First-principles data

Q: What does r2SCAN give for a (001)-oriented surface of monoclinic V4NaS8 (Cm)?
A: The surface energy is 0.19 J m⁻².

Q: What does PBEsol give for a (112)-oriented surface of tetragonal Zn2Rb2P2Cl (I4/mmm)?
A: The surface energy is 0.32 J m⁻².

Task: estimate the r2SCAN result for a (112)-oriented surface of tetragonal In2ZnSiN4 (I-42m) (remark: may be polar).
Answer: surface energy 2.24 J m⁻²

Q: What does r2SCAN+rVV10 give for a (20-1)-oriented surface of monoclinic TlCs2P7 (Cm)?
A: The surface energy is 0.26 J m⁻².

Task: estimate the r2SCAN+SOC result for the (100) surface of AuAl (Pnma) (12.4 Å film).
Answer: surface energy 1.23 J m⁻²

Task: estimate the LDA result for a (100)-oriented surface of tetragonal Pt4BaSi4 (I4/m) (d_slab = 16.9 Å) (remark: doubtful: it includes the strain energy of another functional's geometry).
Answer: surface energy 1.43 J m⁻²

Q: What does r2SCAN give for a (101)-oriented surface of tetragonal Ni2MgY2 (P4/mbm) (spin-restricted)?
A: The surface energy is 1.33 J m⁻².

Q: What does r2SCAN give for a (0001)-oriented surface of rhombohedral InYTe2 (R-3m)?
A: The surface energy is 0.14 J m⁻².